{"compound": "Rh2PtZn", "space_group": "Cm", "method": "r2SCAN", "density of states at the Fermi level [per eV per atom]": 0.82}
{"compound": "ScMgAgSn", "space_group": "Pmmm", "method": "r2SCAN", "density of states at the Fermi level [per eV per atom]": 0.41}
{"compound": "intermetallic PrRuSn", "space_group": "No. 62", "method": "r2SCAN", "density of states at the Fermi level [per eV per atom]": 0.58}
{"compound": "intermetallic SrMgAlSn2", "space_group": "No. 119", "method": "r2SCAN", "density of states at the Fermi level [per eV per atom]": 0.32}
{"compound": "intermetallic Lu5Pt3", "space_group": "No. 193", "method": "r2SCAN", "density of states at the Fermi level [per eV per atom]": 0.77}
{"compound": "intermetallic YPtAg2", "space_group": "No. 139", "method": "r2SCAN", "density of states at the Fermi level [per eV per atom]": 0.30}
{"compound": "intermetallic Ti5VRu4", "space_group": "No. 123", "method": "r2SCAN", "density of states at the Fermi level [per eV per atom]": 0.48}
{"compound": "intermetallic AgAu14Ga", "space_group": "No. 38", "method": "r2SCAN", "density of states at the Fermi level [per eV per atom]": 0.31}
{"compound": "intermetallic Ti5Nb2Pt", "space_group": "No. 139", "method": "r2SCAN", "density of states at the Fermi level [per eV per atom]": 1.26}
{"compound": "Ba2CuGa2", "space_group": "C2/m", "method": "r2SCAN", "density of states at the Fermi level [per eV per atom]": 0.59}
{"compound": "BaIr2Ge2 (barium iridium germanide)", "space_group": "No. 139", "method": "r2SCAN", "density of states at the Fermi level [per eV per atom]": 0.20}
{"compound": "intermetallic NbPd12Cu3", "space_group": "No. 123", "method": "r2SCAN", "density of states at the Fermi level [per eV per atom]": 0.79}
{"compound": "intermetallic RhPtIn2", "space_group": "No. 123", "method": "r2SCAN", "density of states at the Fermi level [per eV per atom]": 0.37}
{"compound": "intermetallic LaRh3Sn2", "space_group": "No. 191", "method": "r2SCAN", "density of states at the Fermi level [per eV per atom]": 0.42}
{"compound": "Y8AsP3S4", "space_group": "R-3m", "method": "r2SCAN", "density of states at the Fermi level [per eV per atom]": 0.32}
{"compound": "Zr4InGaN2 (zirconium indium gallium nitride)", "space_group": "No. 187", "method": "r2SCAN", "density of states at the Fermi level [per eV per atom]": 0.29}
{"compound": "Zr3TaS8 (zirconium tantalum sulfide)", "space_group": "No. 166", "method": "r²SCAN+rVV10", "density of states at the Fermi level [per eV per atom]": 0.33}
{"compound": "Mo4P3 (molybdenum phosphide)", "space_group": "No. 62", "method": "r2SCAN", "density of states at the Fermi level [per eV per atom]": 0.51}
{"compound": "intermetallic Cr2Ni9Ir", "space_group": "No. 2", "method": "r2SCAN", "density of states at the Fermi level [per eV per atom]": 1.17}
{"compound": "intermetallic La2AuZn", "space_group": "No. 51", "method": "r2SCAN", "density of states at the Fermi level [per eV per atom]": 0.78}
{"compound": "CaLaSi4 (calcium lanthanum silicide)", "space_group": "No. 119", "method": "r2SCAN", "density of states at the Fermi level [per eV per atom]": 0.31}
{"compound": "Y3GeOS", "space_group": "P21/m", "method": "r2SCAN", "density of states at the Fermi level [per eV per atom]": 0.28}
{"compound": "intermetallic CaYCu4", "space_group": "No. 71", "method": "r2SCAN", "density of states at the Fermi level [per eV per atom]": 0.58}
{"compound": "Ti5AuIn4", "space_group": "P4/mmm", "method": "r2SCAN", "density of states at the Fermi level [per eV per atom]": 0.58}